First-principles data

Task: estimate the PBE result for Cu2CdTiS4 (space group I-42m, tetragonal).
Answer: volume of the unit cell 329.6 Å³, number of formula units Z 2 and volume per atom 20.60 Å³

Task: estimate the PBEsol result for Sc5Sb4Te (space group I4/mmm, tetragonal).
Answer: volume of the unit cell (Z = 2) 489.7 Å³

Task: estimate the r2SCAN result for NaAg2AuS2 (space group C2/m, monoclinic).
Answer: volume of the unit cell (12 atoms) 303.3 Å³

Task: estimate the PBEsol result for Sc2TiAs3 (space group P-3m1, trigonal).
Answer: volume of the unit cell 112.4 Å³ and number of atoms in the cell 6

Task: estimate the r2SCAN result for Ge2Sn9C5 (space group R3m, rhombohedral).
Answer: volume of the unit cell (hexagonal axes) 980.7 Å³, number of formula units Z 3 and volume per atom 20.43 Å³

Task: estimate the HSE12s result for Mo3Ag (space group P2/m).
Answer: volume of the unit cell 63.44 Å³, number of formula units Z 1 and volume per atom 15.86 Å³

Task: estimate the MACE-MPA-0 (machine-learned potential) result for CuAu-I AlGaAs2.
Answer: volume of the unit cell 94.22 Å³ and number of formula units Z 1

Task: estimate the r2SCAN result for Sr2MgZn3Ga4 (space group P-4m2, tetragonal).
Answer: volume of the unit cell 210.1 Å³ and number of formula units Z 1

Q: What does r2SCAN give for FeNiCu2 (space group Pmm2, orthorhombic)?
A: The volume of the unit cell (Z = 1) is 45.44 Å³.

Task: estimate the PBE result for rock-salt PbTe (space group Fm-3m).
Answer: volume of the unit cell 283.4 Å³ and number of formula units Z 4

Task: estimate the MACE-MPA-0 (machine-learned potential) result for CdCoTe2 (space group P-4m2).
Answer: volume of the unit cell (Z = 1) 121.6 Å³

Task: estimate the rigid-ion Morse (force field) result for magnesium metastannate (space group R32, rhombohedral).
Answer: volume of the unit cell (hexagonal axes) 340.7 Å³, number of atoms in the cell 30 and volume per atom 11.36 Å³

Q: What does r2SCAN give for La2Au9Zn3 (space group C222, orthorhombic)?
A: The volume of the unit cell is 540.1 Å³ and the number of formula units Z is 2.

Task: estimate the rev-vdW-DF2 result for 1T-hafnium disulphide (space group P-3m1, trigonal).
Answer: volume of the unit cell (Z = 1) 64.38 Å³ and volume per atom 21.46 Å³

Task: estimate the r2SCAN result for Sr3Ir2Zn4 (space group C2/m, monoclinic).
Answer: volume of the unit cell (18 atoms) 420.7 Å³

Q: What does PBE give for CdMgTe2 (space group P3m1, trigonal)?
A: The volume of the unit cell (4 atoms) is 141.5 Å³ and the volume per atom is 35.36 Å³.

Q: What does r2SCAN give for TlHoF4 (space group Cmcm, orthorhombic)?
A: The volume of the unit cell is 477.4 Å³, the number of formula units Z is 4 and the volume per atom is 19.89 Å³.

Q: What does PET-OMat-S (machine-learned potential) give for CoNi3Si8 (space group Pmmm, orthorhombic)?
A: The volume of the unit cell (12 atoms) is 157.2 Å³.

Q: What does r²SCAN+rVV10 give for NaGeTe2 (space group P-1, triclinic)?
A: The volume of the unit cell is 773.0 Å³, the number of atoms in the cell is 24 and the volume per atom is 32.21 Å³.

Q: What does HSE06+D3(BJ) give for TiSn2NbS8 (space group P3m1)?
A: The volume of the unit cell is 238.2 Å³ and the number of formula units Z is 1.

Task: estimate the r²SCAN+U result for ferrous oxide (space group C2/c, monoclinic).
Answer: volume of the unit cell (Z = 8) 164.6 Å³ and volume per atom 10.29 Å³

Task: estimate the PBE result for BaCaTi2O6 (space group P4/mmm, tetragonal).
Answer: volume of the unit cell 124.3 Å³ and number of formula units Z 1

Task: estimate the r²SCAN+rVV10 result for CdRh2S4 (space group Fd-3m, cubic).
Answer: volume of the unit cell (Z = 8) 1050 Å³

Task: estimate the HISS+SOC result for Cs2Li4PSb (space group Pmm2, orthorhombic).
Answer: volume of the unit cell 225.7 Å³, number of formula units Z 1 and volume per atom 28.22 Å³

Task: estimate the r2SCAN result for Fe2TiAl (space group Fm-3m).
Answer: volume of the unit cell 197.9 Å³ and number of formula units Z 4

Q: What does AM05 give for indium(III) phosphide?
A: The volume of the unit cell is 203.9 Å³, the number of atoms in the cell is 8 and the volume per atom is 25.49 Å³.

Q: What does r2SCAN give for Cs3AuSi4 (space group Pmmn)?
A: The volume of the unit cell (Z = 2) is 567.4 Å³ and the volume per atom is 35.46 Å³.

Q: What does r²SCAN+rVV10 give for GeSiSe4 (space group P21/c)?
A: The volume of the unit cell is 644.2 Å³ and the number of formula units Z is 4.

Q: What does r2SCAN give for WOsSi (space group Cmcm)?
A: The volume of the unit cell is 335.0 Å³ and the number of atoms in the cell is 24.

Q: What does PBEsol give for Cd2MnS3 (space group Imm2, orthorhombic)?
A: The volume of the unit cell is 279.2 Å³ and the number of atoms in the cell is 12.

Task: estimate the r2SCAN result for La3RhCd3Sn2 (space group P-62m).
Answer: volume of the unit cell 236.8 Å³ and number of formula units Z 1

Task: estimate the PET-OMat-S (machine-learned potential) result for In4HgTe3 (space group Fmmm, orthorhombic).
Answer: volume of the unit cell 998.5 Å³ and number of atoms in the cell 32